Formula & Symmetry & Functional & σ_abs/V for a small spherical nanoparticle in water at λ = 400–700 nm [μm²/μm³] & σ_abs/V for a small spherical nanoparticle in water at λ = 700–1350 nm [μm²/μm³] \\
\hline
BaCu3P3 & Pm-3n & r²SCAN & 32 & 4.0 \\
SrY4S5 & C2/m & r²SCAN & 55 & 5.1 \\
La4PtTe2S & P2/m & r2SCAN+rVV10 & 11 & 14 \\
MgAu3Sn & Pmmn & r²SCAN & 15 & 2.3 \\
VRu2Pd & P4/mmm & r²SCAN & 6.3 & 2.3 \\
Ba2PtIn2 & C2/m & r²SCAN & 24 & 7.9 \\
Sc2CoNi & P4/mmm & r²SCAN & 15 & 8.7 \\
Sr6Ag2Ga & Fmmm & r²SCAN & 52 & 7.6 \\